DFT results

formula & symmetry & functional & remark & net moment per formula unit [μB] \\
\hline
Ti$_{8}$W$_{17}$Al$_{7}$ & Fm-3m, no. 225 & r2SCAN meta-GGA & - & 0.00 \\
Sr$_{7}$Sb$_{4}$ & C2/m, no. 12 & r2SCAN meta-GGA & - & 0.00 \\
C15 TaCo2 & Fd-3m & DFT (PBEsol) & - & 0.60 \\
manganese orthotellurate & R-3, no. 148 & r2SCAN meta-GGA & other calculations of this phase find no net moment & 15.0 \\